Calculated properties

RuFeCoGa (P-42m) by DFT (LDA) → net moment 1.04 μB per atom
SrMg2PtAu (I4mm) by DFT-r2SCAN → volume 22.6 Å³ per atom
Fr2NiCl6 (Fm-3m), neutral interstitial Cu, 36-atom supercell, referenced to the pure elements by DFT-HSE06 (remark: doubtful: it includes the strain energy of another functional's geometry) → defect formation energy -2.61 eV
Ba2AgBi (Fm-3m) by r2SCAN+rVV10 → energy of formation -0.79 eV per atom